Computed values

fluoborite (Mg3(BO3)F3), conduction-band electrons; r2SCAN+SOC; largest ratio of power factor to scattering time at room temperature: 3.0 ×10¹⁰ W/(m K² s); largest ratio of power factor to scattering time at 600 K: 8.4 ×10¹⁰ W/(m K² s); largest ratio of power factor to scattering time at 900 K: 15 ×10¹⁰ W/(m K² s)
MgZnSe2 (Cm), electrons; r2SCAN+SOC; largest ratio of power factor to scattering time at room temperature: 1.7 ×10¹⁰ W/(m K² s); largest ratio of power factor to scattering time at 600 K: 4.7 ×10¹⁰ W/(m K² s); largest ratio of power factor to scattering time at 900 K: 8.3 ×10¹⁰ W/(m K² s)
Ca4SeS3 (#123), conduction-band electrons; r2SCAN+SOC; largest ratio of power factor to scattering time at room temperature: 11 ×10¹⁰ W/(m K² s); largest ratio of power factor to scattering time at 600 K: 30 ×10¹⁰ W/(m K² s); largest ratio of power factor to scattering time at 900 K: 54 ×10¹⁰ W/(m K² s)
IrSbS (Pca21), electrons; r2SCAN+SOC; peak thermoelectric power factor per relaxation time at room temperature for a thermopower magnitude of 100 μV/K or more: 3.2 ×10¹⁰ W/(m K² s); peak thermoelectric power factor per relaxation time at 600 K for a thermopower magnitude of 100 μV/K or more: 8.7 ×10¹⁰ W/(m K² s)
Lu2Ta2O7 (#227), conduction-band electrons; HSE06+SOC; peak thermoelectric power factor per relaxation time at room temperature for a thermopower magnitude of 100 μV/K or more: 8.2 ×10¹⁰ W/(m K² s)
Ag2HgGeTe4 (#82), conduction-band electrons; r2SCAN+SOC (remark: The undoped crystal's own electrons and holes change the coefficient by 10 μV/K or more up to 10¹⁸ per cm³ at 300 K, up to 10¹⁹ at 600 K and up to 10²⁰ at 900 K, and the second set's often at heavier doping and lower temperature too. Those values hang on the gap, and on giving electrons and holes the same relaxation time. r2SCAN usually makes a gap too narrow. HSE06 gives these bands a gap of 0.33 eV); largest ratio of power factor to scattering time at room temperature: 3.8 ×10¹⁰ W/(m K² s); largest ratio of power factor to scattering time at 600 K: 13 ×10¹⁰ W/(m K² s); largest ratio of power factor to scattering time at 900 K: 24 ×10¹⁰ W/(m K² s)
half-Heusler TaCoSn, p-type transport; r2SCAN+SOC (remark: The undoped crystal's own electrons and holes change the coefficient by 10 μV/K or more up to 10¹⁸ per cm³ at 900 K, and the second set's often at heavier doping and lower temperature too. Those values hang on the gap, and on giving electrons and holes the same relaxation time. HSE06 gives these bands a gap of 1.44 eV); largest ratio of power factor to scattering time at room temperature: 48 ×10¹⁰ W/(m K² s); largest ratio of power factor to scattering time at 600 K: 110 ×10¹⁰ W/(m K² s); largest ratio of power factor to scattering time at 900 K: 140 ×10¹⁰ W/(m K² s)
Bi12GeO20 (#197), conduction-band electrons; r2SCAN+SOC; largest ratio of power factor to scattering time at room temperature: 6.5 ×10¹⁰ W/(m K² s); largest ratio of power factor to scattering time at 600 K: 14 ×10¹⁰ W/(m K² s); largest ratio of power factor to scattering time at 900 K: 19 ×10¹⁰ W/(m K² s)
CaTi(PO4)2 (#12), conduction-band electrons; HSE06+SOC; largest ratio of power factor to scattering time at room temperature: 18 ×10¹⁰ W/(m K² s); largest ratio of power factor to scattering time at 600 K: 23 ×10¹⁰ W/(m K² s); largest ratio of power factor to scattering time at 900 K: 24 ×10¹⁰ W/(m K² s)
SrMg2N2 (#164), p-type transport; r2SCAN+SOC; largest ratio of power factor to scattering time at room temperature: 29 ×10¹⁰ W/(m K² s); largest ratio of power factor to scattering time at 600 K: 78 ×10¹⁰ W/(m K² s); largest ratio of power factor to scattering time at 900 K: 110 ×10¹⁰ W/(m K² s)
Ba2LuBiO6 (R-3), electrons; r2SCAN+SOC; largest ratio of power factor to scattering time at room temperature: 7.0 ×10¹⁰ W/(m K² s); largest ratio of power factor to scattering time at 600 K: 22 ×10¹⁰ W/(m K² s); largest ratio of power factor to scattering time at 900 K: 39 ×10¹⁰ W/(m K² s)
KYS2 (#166), conduction-band electrons; HSE06+SOC; largest ratio of power factor to scattering time at room temperature: 12 ×10¹⁰ W/(m K² s); largest ratio of power factor to scattering time at 600 K: 34 ×10¹⁰ W/(m K² s); largest ratio of power factor to scattering time at 900 K: 62 ×10¹⁰ W/(m K² s)